- Al4 Ru2 Th3 in P6̄: the bands' velocities (r²SCAN, with PBEsol's spin-orbit correction) ħω_p (r2SCAN, incl. any SOC correction) 2.27 eV